Simulation summary

Na2LiGaAs2 in Cmce, (110) surface, ending in Na over As and Ga, from the bulk band edges
functional: HSE06
conduction band minimum below the vacuum level: 2.83 eV

Ca2Rh4InSb3 in P-4m2, neutral missing Sb atom (4-fold site), 30-atom cell
functional: r2SCAN+SOC
DOS within ~0.4 eV of EF: 0.565 states/eV per atom

Nd2HgO4 in C2/m, holes
functional: HSE06
S (900 K, doping 1e+18 cm⁻³): 828 uV/K
S (900 K, doping 1e+19 cm⁻³): 630 uV/K
S (900 K, doping 1e+20 cm⁻³): 431 uV/K
S (900 K, doping 1e+21 cm⁻³): 234 uV/K

ZnBeTe2(110) slab in I-42d, atoms: as cut
functional: r2SCAN+rVV10
surface ionization potential (semilocal DFT): 5.02 eV
surface EA (semi-local DFT): 2.81 eV

Ca2ZrO4 in Pbam, Ca-on-Zr antisite, in the growth that favours it most
functional: r2SCAN with HSE06 band edges
remark: further charges may be stable
defect formation energy at the valence band maximum (q = -1): 3.85 eV
defect formation energy at the valence band maximum (q = -2): 5.56 eV

LuCuSi in P63/mmc
functional: HSE06
computed energy band gap: 0.00 eV

La2Pt3Sn5 in Cmc21
functional: r2SCAN
(ρλ)_max (worst transport axis): 91.6 ×10⁻¹⁶ Ω m²

Ca2CuFeO3Se in P4/nmm
functional: optPBE-vdW
net magnetization: 0.52 μ_B/atom